DFT results

r2SCAN+rVV10 shifted to the HSE06 gap predicts that RhCs₂O₃ in Cmcm has a theoretical onset above band gap of 0.02 eV, an onset of direct absorption at 10 per μm of 2.11 eV and an efficiency of an ideal solar cell 0.5 μm thick by direct absorption of 8.9 %.
r2SCAN shifted to the HSE06 gap predicts that Np₂SrCsO₇ in P4/mmm has a theoretical onset above band gap of 0.07 eV, an onset of direct absorption at 10 per μm of 2.36 eV, a direct absorption at 589 nm of 0.00 per μm and an efficiency of an ideal solar cell 0.5 μm thick by direct absorption of 14.9 %.
r2SCAN+U shifted to the HSE06 gap predicts that Ni₅P₆TeO₂₄ in R3 has a theoretical onset above band gap of 0.00 eV, an onset of direct absorption at 10 per μm of 0.39 eV, a direct absorption at 589 nm of 6.5 per μm and an efficiency of an ideal solar cell 0.5 μm thick by direct absorption of 7.4 %.
r2SCAN+rVV10 shifted to the HSE06 gap gives Sc2Te3 in C2/c a theoretical onset above band gap of 0.88 eV, an onset of direct absorption at 10 per μm of 1.74 eV, a direct absorption at 589 nm of 29 per μm and an efficiency of an ideal solar cell 0.5 μm thick by direct absorption of 7.1 %.